DFT results

* CrP4V3 (Pm): HSE06 volume of the conventional unit cell (Z = 1) 100.8 Å³
* IrLiSnTi (F-43m): LDA volume of the conventional unit cell 236.7 Å³, number of atoms in the cell 16, volume per atom 14.80 Å³
* MnPd5Sb (P4/mmm): r2SCAN volume of the conventional unit cell (Z = 1) 116.7 Å³
* A15 chromium: r2SCAN volume of the conventional unit cell 90.67 Å³, number of atoms in the cell 8